First-principles data

1. Cu2Pt(NH3)2(CN)6 (P-3m1, no. 164): r2SCAN+rVV10 elastic constant (C11) 30.6 GPa, elastic constant (C12) 25.2 GPa, elastic constant (C13) 13.1 GPa, elastic constant (C33) 20.4 GPa, elastic constant (C44) 6.1 GPa, elastic constant (C14) -3.7 GPa
2. BiCa3P (Pnma, no. 62): r2SCAN+rVV10 elastic constant (C44) 21.2 GPa, elastic constant (C55) 26.6 GPa, elastic constant (C66) 26.1 GPa
3. Bi2AgTeS3 (R-3m, no. 166): r2SCAN+rVV10 elastic constant (C11) 86.2 GPa, elastic constant (C12) 55.1 GPa, elastic constant (C13) 39.6 GPa, elastic constant (C33) 65.2 GPa, elastic constant (C44) 8.8 GPa, elastic constant (C14) 3.6 GPa
4. Dy2Mo2O7 (I41/a): r2SCAN+U elastic constant (C11) 321 GPa, elastic constant (C12) 148 GPa, elastic constant (C13) 133 GPa, elastic constant (C33) 329 GPa, elastic constant (C44) 90.4 GPa, elastic constant (C66) 105 GPa
5. Al10Ba3GeO20 (C2/m, no. 12): r²SCAN elastic constant (C46) 4.5 GPa
6. ScSbTe3 (Pnma, no. 62): r2SCAN+rVV10 elastic constant (C11) 41.4 GPa, elastic constant (C12) 22.2 GPa, elastic constant (C13) 20.8 GPa, elastic constant (C22) 67.1 GPa, elastic constant (C23) 14.3 GPa, elastic constant (C33) 33.8 GPa
7. Y2SrS4 (Pnma, no. 62): r²SCAN elastic constant (C11) 89.6 GPa, elastic constant (C12) 35.9 GPa, elastic constant (C13) 38.3 GPa, elastic constant (C22) 131 GPa, elastic constant (C23) 44.9 GPa, elastic constant (C33) 122 GPa
8. Zn11Dy3 (Immm, no. 71): r²SCAN elastic constant (C11) 167 GPa, elastic constant (C12) 75.5 GPa, elastic constant (C13) 26.6 GPa, elastic constant (C22) 109 GPa, elastic constant (C23) 70.4 GPa, elastic constant (C33) 157 GPa
9. Ga2SnO4 (Ama2): r²SCAN elastic constant (C11) 110 GPa, elastic constant (C12) 37.0 GPa, elastic constant (C13) 36.1 GPa, elastic constant (C22) 89.8 GPa, elastic constant (C23) 30.8 GPa, elastic constant (C33) 146 GPa
10. C22H20Ag2F6N4O6S2 (P-1, no. 2): r2SCAN+rVV10 elastic constant (C44) 9.2 GPa, elastic constant (C55) 7.0 GPa, elastic constant (C66) 9.8 GPa, elastic constant (C14) 0.7 GPa, elastic constant (C15) -0.2 GPa, elastic constant (C16) -1.8 GPa
11. ZnCe2BaS5 (I4/mcm, no. 140): r²SCAN elastic constant (C11) 102 GPa, elastic constant (C12) 42.2 GPa, elastic constant (C13) 38.9 GPa, elastic constant (C33) 117 GPa, elastic constant (C44) 37.6 GPa, elastic constant (C66) 37.9 GPa
12. TiCr2Sr3O9 (C2, no. 5): r2SCAN+U elastic constant (C44) 117 GPa, elastic constant (C55) 115 GPa, elastic constant (C66) 122 GPa, elastic constant (C15) -3.3 GPa, elastic constant (C25) 6.4 GPa, elastic constant (C35) 2.0 GPa
13. YbCs2Br2F2 (I4/mmm, no. 139): r2SCAN+rVV10 elastic constant (C11) 58.6 GPa, elastic constant (C12) 32.8 GPa, elastic constant (C13) 6.4 GPa, elastic constant (C33) 46.4 GPa, elastic constant (C44) 5.2 GPa, elastic constant (C66) 32.4 GPa
14. Ca3Sr (C2/m, no. 12): r²SCAN elastic constant (C46) 4.3 GPa
15. Sr3MgIn3 (C2/m): r²SCAN elastic constant (C11) 41.5 GPa, elastic constant (C12) 28.1 GPa, elastic constant (C13) 20.6 GPa, elastic constant (C22) 39.1 GPa, elastic constant (C23) 23.1 GPa, elastic constant (C33) 53.7 GPa
16. Al8Pt3Ca3 (C2/m, no. 12): r²SCAN elastic constant (C11) 141 GPa, elastic constant (C12) 50.8 GPa, elastic constant (C13) 61.2 GPa, elastic constant (C22) 184 GPa, elastic constant (C23) 66.5 GPa, elastic constant (C33) 170 GPa